Q: What does r2SCAN with HSE06 band edges give for a native Ti interstitial (Ti_i) in SnTiO4 [I41md, No. 109] (in the growth that favours it most) (remark: further charges may be stable)?
A: The formation energy (charge +4, Fermi level at VBM) is -8.37 eV and the formation energy (charge +3, Fermi level at VBM) is -5.54 eV.

Task: estimate the r2SCAN+rVV10 with HSE06 band edges result for a F-on-Te substitution (FTe) in CaTe2 [Pa-3, No. 205] (in the growth that favours it most).
Answer: formation energy (charge +1, Fermi level at VBM) 1.09 eV, formation energy (charge 0, Fermi level at VBM) 2.04 eV and formation energy (charge -1, Fermi level at VBM) 2.21 eV

Task: estimate the r2SCAN+rVV10 with HSE06 band edges result for Pr incorporated on the Cu sublattice in CuTiPSe5 [P-1] (site 2i at 0.04 0.35 0.37, in the growth that favours it most) (remark: further charges may be stable).
Answer: formation energy (charge +2, Fermi level at VBM) 0.79 eV and formation energy (charge +1, Fermi level at VBM) 0.97 eV

Task: estimate the r2SCAN+rVV10 with HSE06 band edges result for a Zn-on-Hg antisite defect (ZnHg) in Zn2HgMgSe4 [I-42m, No. 121] (in the growth that favours it most).
Answer: formation energy (charge 0, Fermi level at VBM) -0.03 eV

Q: What does r2SCAN+rVV10 with HSE06 band edges give for a Li-on-Ca substitution (LiCa) in Ca3AsCl3 [Pm-3m, No. 221] (in the growth that favours it most) (remark: further charges may be stable)?
A: The formation energy (charge 0, Fermi level at VBM) is 1.33 eV and the formation energy (charge -1, Fermi level at VBM) is 1.92 eV.

Q: What does r2SCAN+rVV10 with HSE06 band edges give for a Sb-site vacancy (VSb) in BaSb2Se4 [P21/c, No. 14] (site 4e at 0.4 0.03 0.59, in the growth that favours it most)?
A: The formation energy (charge +1, Fermi level at VBM) is 0.52 eV, the formation energy (charge -1, Fermi level at VBM) is 1.43 eV and the formation energy (charge -3, Fermi level at VBM) is 2.87 eV.

Q: What does r2SCAN+rVV10 with HSE06 band edges give for an As-on-In antisite defect (AsIn) in CuAu-ordered AlInAs2 (in the growth that favours it most) (remark: further charges may be stable)?
A: The formation energy (charge +2, Fermi level at VBM) is 0.34 eV, the formation energy (charge +1, Fermi level at VBM) is 0.63 eV and the formation energy (charge 0, Fermi level at VBM) is 1.34 eV.

Task: estimate the r2SCAN with HSE06 band edges result for a Li-on-Zn substitution (LiZn) in ZnCu2SiSe2S2 [C2, No. 5] (in the growth that favours it most).
Answer: formation energy (charge 0, Fermi level at VBM) 0.70 eV and formation energy (charge -1, Fermi level at VBM) 0.81 eV